r2SCAN+U gives VIn<sub>2</sub>ScO<sub>6</sub> in R3 (for T = 300 K) a 50% thermal conductivity accumulation frequency at 100 nm grain size of 88 cm^-1 and a 90% thermal conductivity accumulation frequency at 100 nm grain size of 234 cm^-1.